Simulation summary

Sm3Co2Ge4 [C2/m]
functional: DFT-r2SCAN
remark: 4f levels left out
calculated bandgap energy: 0.0 eV

HfNb2Au [P4mm]
functional: DFT-r2SCAN
remark: metallic, and in good metals electrons carry most of the heat
bulk modulus divided by modulus of rigidity: 3.34
longitudinal sound velocity: 4.24 km/s
transverse wave speed c_T: 1.96 km/s
mean acoustic wave velocity: 2.21 km/s
Θ_D: 248 K
minimal lattice thermal conductivity (k_min): 0.65 W/m·K